Calculated properties

- barium manganese aluminum sulfide (Ba₂MnAlS₅) (Cmc2₁): HSE06 hybrid DFT calculated band gap 0.78 eV
- TiRhZnIn intermetallic (F4̄3m): HSE06 hybrid DFT calculated band gap 0.00 eV
- manganese vanadium oxide (Mn₂VO₄) (C2/m): DFT (PBEsol) (remark: not the ground state) calculated band gap 0.00 eV
- CdGa₄Sb₄S (R3m): HSE06 hybrid DFT calculated band gap 0.76 eV
- La₄Cd₃Ga intermetallic (R3̄m), with the lattice vectors of La₄Zn₃Ga: HSE06 hybrid DFT calculated band gap 0.00 eV
- palladium platinum sulfide (PdPtS₂) (P4₂/m): HSE06 hybrid DFT calculated band gap 0.88 eV
- Na₂La(CO₃)(PO₄) (P2₁/m): HSE06 hybrid DFT calculated band gap 6.03 eV
- indium aluminum phosphide (In₇AlP₈) (F4̄3m): GW (G0W0@r2SCAN) calculated band gap 1.75 eV
- L12 TiAl3 (Pm-3m): r2SCAN meta-GGA calculated band gap 0.00 eV; vs lab value: TiAl3 (phase not stated): band gap = 0 eV (metallic, no gap)
- potassium palladium fluoride (KPdF₅) (P2₁2₁2₁): HSE06 hybrid DFT calculated band gap 3.63 eV
- lithium strontium phosphide (LiSrP) (P6̄m2): WC calculated band gap 0.76 eV
- FeMoO₄Cl (P4/nmm): HSE06 hybrid DFT calculated band gap 3.44 eV
- Ca₂Ni₄AsP₃ (P4̄m2): HSE06 hybrid DFT calculated band gap 0.00 eV
- potassium thulium scandium selenide (K₃Tm₂ScSe₆) (C2/m): HSE06 hybrid DFT (remark: 4f levels left out) calculated band gap 2.57 eV
- InAlAsSb (Pmm2), -3.6% (100) biaxial strain: r2SCAN0 calculated band gap 1.80 eV
- silver zinc fluoride (AgZnF₄) (P2₁/c): HSE06 hybrid DFT calculated band gap 2.71 eV